r²SCAN+rVV10 run on amorphous Si54La40B6 oxynitride with 35% N (remark: a learned potential made the glass) finished: longitudinal speed of sound = 5.42 km/s, transverse speed of sound = 2.79 km/s
DFT (LDA) run on huntite-type YAB finished: longitudinal speed of sound = 9.20 km/s, transverse speed of sound = 4.74 km/s, Debye temperature = 755 K [measured: Debye temperature = 820 K (calorimetric, approximate, from specific heat at 1.5-25 K)]